DFT results

| crystal | symmetry | system | method | remark | result |
|---|---|---|---|---|---|
| TiTaCu2 | P2/m | - | HSE06 hybrid DFT | - | volume 15.0 Å³ per atom |
| KZnAs | P63/mmc | - | HSE06 + spin-orbit coupling | - | undoped conductivity over relaxation time (600 K) 4e-05 ×10¹⁸ per Ω m s; undoped conductivity over relaxation time (900 K) 0.0033 ×10¹⁸ per Ω m s |
| ZnScInTe3 | P21/m | - | r2SCAN+rVV10 | - | hole mass (at 18° from [10−1]) 0.29 m_e; hole mass (at 3° from [101]) 0.57 m_e; hole mass (along b) 0.61 m_e |
| ScCoF6 | R-3 | lattice fixed to that of TlCoF6 | HSE06 hybrid DFT | - | net moment 0.50 μB per atom |
| NbFeRu2 | P4/mmm | - | r2SCAN meta-GGA | - | shear modulus 105 GPa; Young's modulus 274 GPa; Poisson ratio 0.30; density 9.98 g/cm³; hydrostatic bulk modulus 233 GPa; universal anisotropy index 0.09 |
| Cs2Li2SrBr6 | C2/m | - | HSE06 hybrid DFT | - | theoretical band gap 5.50 eV |
| α-germanium monosulfide | - | germanium-site arsenic (As(Ge)), at the defect's most favorable μ limit | r2SCAN+rVV10 with HSE06 band edges | - | formation energy with Fermi level at valence band top (charge +1) 0.30 eV; formation energy with Fermi level at valence band top (charge 0) 1.50 eV; formation energy with Fermi level at valence band top (charge -1) 2.45 eV |
| ordered Cd0.125Mg0.875S0.75Se0.25 | P3m1 | - | HSEsol | - | theoretical smallest direct gap 3.287 eV |
| Cd(NO3)2·4H2O | Fdd2 | - | r2SCAN+rVV10 | - | hole mass (along b) 18 m_e; hole mass (along a) 20 m_e |
| Pt3Ag7 | C2/m | ε_biax = +0.75% in the (001) plane | PET-OMAD-S (machine-learned potential) | - | energy relative to the unstrained cell 0.987 meV/atom; mean in-plane stress, positive in tension 1.313 GPa |
| LaNi3Pd2 | P6/mmm | - | r2SCAN meta-GGA | - | electrons per atom (filled shells, La 5d) 2.2; band centre from the Fermi level (filled shells, La 5d) -2.88 eV; electrons per atom (filled shells, La 4f) 0.2; band centre from the Fermi level (filled shells, La 4f) -2.15 eV; electrons per atom (filled shells, Ni 3d) 8.8; band centre from the Fermi level (filled shells, Ni 3d) -1.66 eV |
| ScRhP | P-62m | - | r2SCAN meta-GGA | - | field gradient Vzz (Sc) -0.86 ×10²¹ V/m²; field gradient's asymmetry (Sc) 0.86; quadrupole coupling size (Sc) 4.56 MHz; highest NQR line (Sc) 0.899 MHz; field gradient Vzz (Rh) -2.90 ×10²¹ V/m²; field gradient's asymmetry (Rh) 0.81 |
| PdZr2S4 | Fd-3m | - | r2SCAN meta-GGA | - | field gradient's asymmetry (S) 0.00; quadrupole coupling size (S) 4.04 MHz; highest NQR line (S) 2.02 MHz |
| LaScTe3 | Pnma | temperature: 600, bands: hse06, carriers: electrons, doping: 19 | strained cells' levels (r2SCAN, without spin-orbit coupling) | - | electrons' deformation potential 1.2 eV |
| CsNiScS3 | P21/m | - | r2SCAN+rVV10 | - | electrons per atom (filled shells, Cs 5p) 6.0; band centre from the Fermi level (filled shells, Cs 5p) -8.43 eV; electrons per atom (filled shells, Ni 3d) 8.6; band centre from the Fermi level (filled shells, Ni 3d) -2.47 eV; electrons per atom (filled shells, Sc 3d) 1.6; electrons per atom (filled shells, S 3p) 4.9 |
| K2LiBP2O8 | P21/c | - | r2SCAN shifted to the HSE06 gap | - | onset of direct absorption at 1 per μm 8.19 eV; theoretical onset above band gap 0.84 eV; onset of direct absorption at 10 per μm 9.19 eV; direct absorption at 589 nm 0.00 per μm; efficiency of an ideal solar cell 0.5 μm thick by direct absorption 0.0 % |
| Be2SeS | Pmn21 | wavelength: 248, thickness: 2000, diameter: 50, bias: 3, gap: HSE06, bands: semilocal, shift: 0.9 | HSE06, with r2SCAN's spin-orbit correction and a shift set by hand | with an input set by hand | theoretical band gap in the photodiode 4.32 eV |
| Ca2VAsO7 | Cm | - | r2SCAN meta-GGA | - | static permittivity 8.3 |
| CaAuIn | P-62m | - | r2SCAN meta-GGA | - | width of hyperbolic range 0.00 eV; mean interband ε2 from 800 to 2500 nm 35 |
| MgGa2Te4 | R-3m | temperature: 300 K | r2SCAN+rVV10 | - | lattice thermal conductivity (a) 6.3 W/(m K); lattice thermal conductivity (b) 6.3 W/(m K); lattice thermal conductivity (c) 1.5 W/(m K) |
| TlNiF6 | R-3 | - | r2SCAN meta-GGA | - | lowest optical phonon at the zone centre (negative if imaginary) -702.4 cm⁻¹ |
| In2Te2Se | Cc | N on Se's site, in the growth that favours it most | r2SCAN+rVV10 with HSE06 band edges | - | formation energy with Fermi level at valence band top (charge +2) 3.39 eV; formation energy with Fermi level at valence band top (charge +1) 3.65 eV; formation energy with Fermi level at valence band top (charge 0) 4.02 eV; formation energy with Fermi level at valence band top (charge -1) 4.66 eV |
| Ag6ZnF12 | R-3 | - | r2SCAN meta-GGA | - | field gradient Vzz (Ag) -9.62 ×10²¹ V/m²; field gradient's asymmetry (Ag) 0.60; field gradient Vzz (Zn) 0.79 ×10²¹ V/m²; field gradient's asymmetry (Zn) 0.00; quadrupole coupling size (Zn) 2.32 MHz; highest NQR line (Zn) 0.696 MHz |
| CdBeSe2 | Cm | temperature: 600 K | r2SCAN meta-GGA | - | frequency below which heat is carried in 100 nm grains (50%) 47 cm-1; frequency below which heat is carried in 100 nm grains (90%) 132 cm-1 |